Computed values

Q: What does DFT (r2SCAN) give for TiAsTe (Immm)?
A: The magnetic moment is 0.00 μB/formula unit.

Q: What does DFT (r2SCAN) give for AlZnGd (P6_3/mmc)?
A: The magnetic moment is 7.6 μB/formula unit.

Q: What does r2SCAN+rVV10 give for NbInF6 (R-3)?
A: The magnetic moment is 0.00 μB/formula unit.

Task: estimate the r2SCAN+D4 result for LiAuO2H2 (Ibam).
Answer: magnetic moment 0.00 μB/formula unit

Task: estimate the DFT (r2SCAN) result for CdAu2Zr (Fm-3m).
Answer: magnetic moment 0.00 μB/formula unit

Q: What does DFT (r2SCAN) give for Ni2VNb3 (Fmm2)?
A: The magnetic moment is 0.92 μB/formula unit.

Q: What does r2SCAN+rVV10 give for Sr10Sb2Te7 (Cmcm)?
A: The magnetic moment is 0.00 μB/formula unit.

Task: estimate the DFT (r2SCAN) result for In3Ni2Sc4Si (P2/m) (remark: the magnetic order is undecided).
Answer: magnetic moment 0.16 μB/formula unit

Q: What does DFT (r2SCAN) give for Ta2Se3 (P21/m)?
A: The magnetic moment is 0.00 μB/formula unit.

Q: What does DFT (LDA) give for GaNiPdPt (Pmmm)?
A: The magnetic moment is 0.36 μB/formula unit.

Q: What does DFT (r2SCAN) give for Fe4ZnGa (C2/m)?
A: The magnetic moment is 9.62 μB/formula unit.

Task: estimate the DFT (r2SCAN) result for YPdCu (Pmma).
Answer: magnetic moment 0.00 μB/formula unit

Q: What does hybrid DFT (HSE06) give for Ba2SrMnS4O2 (I4/mmm) (remark: another spin order may be lower)?
A: The magnetic moment is 1.01 μB/formula unit.

Task: estimate the DFT (r2SCAN) result for Sb8Te3 (R-3m).
Answer: magnetic moment 0.00 μB/formula unit

Q: What does DFT (r2SCAN) give for NiLaKN2 (Pmmn) (remark: the magnetic order is undecided)?
A: The magnetic moment is 0.00 μB/formula unit.

Task: estimate the r2SCANh result for Nb8LiO16 (P-1) (remark: the magnetic order is undecided).
Answer: magnetic moment 1.0 μB/formula unit

Q: What does DFT (r2SCAN) give for Al3Ti10Sb3 (P-62m)?
A: The magnetic moment is 0.00 μB/formula unit.

Q: What does DFT (r2SCAN) give for ZnAuLa3 (Cmcm)?
A: The magnetic moment is 0.00 μB/formula unit.

Q: What does LDA (VWN) give for Co2Ni2SiGe (P3m1)?
A: The magnetic moment is 0.00 μB/formula unit.

Q: What does DFT-PBEsol give for GaCaLi2 (Fm-3m)?
A: The magnetic moment is 0.00 μB/formula unit.

Task: estimate the revTPSS result for tetragonal dimanganese antimonide.
Answer: magnetic moment 1.5 μB/formula unit

Task: estimate the r2SCAN+rVV10 result for NbAuI6 (P-31c).
Answer: magnetic moment 0.00 μB/formula unit

Q: What does DFT-PBEsol give for diniobium carbide (P-3m1)?
A: The magnetic moment is 0.00 μB/formula unit.

Q: What does DFT (r2SCAN) give for AgGaSiS4 (I-4)?
A: The magnetic moment is 0.00 μB/formula unit.

Task: estimate the DFT (r2SCAN) result for Pd15MnS16 (C2/m) (remark: the magnetic order is undecided).
Answer: magnetic moment 4.10 μB/formula unit

Q: What does r2SCAN+U+rVV10 give for FeAs2F13 (Pnma)?
A: The magnetic moment is 0.00 μB/formula unit.

Q: What does r2SCAN+U give for Mn5LaSr4O13 (Pm)?
A: The magnetic moment is 0.00 μB/formula unit.

Task: estimate the HSEsol result for rock-salt europium selenide (Fm-3m).
Answer: magnetic moment 7.0 μB/formula unit

Task: estimate the PBEsol+SOC result for VRb2F4 (I4/mmm).
Answer: magnetic moment 0.00 μB/formula unit

Q: What does DFT-PBEsol give for Hf8S (P-62m)?
A: The magnetic moment is 0.00 μB/formula unit.

Q: What does DFT-PBE give for Pa2La2KAs5 (R-3m)?
A: The magnetic moment is 0.00 μB/formula unit.

Task: estimate the DFT (r2SCAN) result for RhPt12Cu3 (P4/mmm).
Answer: magnetic moment 2.31 μB/formula unit